[MACE-MPA-0 (machine-learned potential)] Mn3Pt (space group P6_3/mmc, hexagonal), on the lattice of Mn3Pb: lowest optical phonon at the zone centre (negative if imaginary) = 45.04 cm⁻¹
[r²SCAN] Gd4C2Cl3 (space group Pnma, orthorhombic): electrons per atom (filled shells, Cl 3p) = 5.4, band centre from the Fermi level (filled shells, Cl 3p) = -6.04 eV
[LDA] NiAs-type aluminum monophosphide, (10-10) facet, 9.3 Å film: density of states within about 0.2 eV of the Fermi level = 0.302 states/eV per atom
[r²SCAN+rVV10 shifted to the HSE06 gap] C12H12BiCl3N2 (space group P-1, triclinic): refractive index at long wavelengths = 1.83, electronic permittivity = 3.36, refractive index at 589 nm = 1.88, birefringence at long wavelengths = 0.191, birefringence at 589 nm = 0.209, Abbe number = 24
[r²SCAN+rVV10 with HSE06 band edges] ordered W0.875Mo0.125Se2 (space group P-6m2, hexagonal), H_{i}, in the growth that favours it most: formation energy with Fermi level at valence band top (charge +1) = 0.96 eV, formation energy with Fermi level at valence band top (charge 0) = 2.08 eV, formation energy with Fermi level at valence band top (charge -1) = 3.45 eV
[r²SCAN] HfRhCuSn (space group F-43m), (100) surface, ending in HfSn over RhCu and, on the other side, ending in RhCu over HfSn: mean surface energy = 1.81 J/m², mean tensile surface stress averaged over directions = 2.8 N/m
[r²SCAN] YCuGe3 (space group P2/m, monoclinic): unscreened plasma energy of free electrons = 3.23 eV, least unscreened plasma energy over polarisations = 2.07 eV, lowest plasmon = 15.71 eV, plasmonic quality −ε1/ε2 at 633 nm = 0.04, sunlight absorbed by an opaque piece = 40 %, daylight through a 10 nm film = 19 %
[r²SCAN] BaCu4F12 (space group Im-3m, cubic): largest spin moment within a sphere = 0.93 μB, mean spin splitting in the top 1 eV of filled states = 0.009 eV, mean spin splitting in the bottom 1 eV of empty states = 0.015 eV, largest spin polarisation of a current = 7 %, best other order less best altermagnet = 21 meV per magnetic atom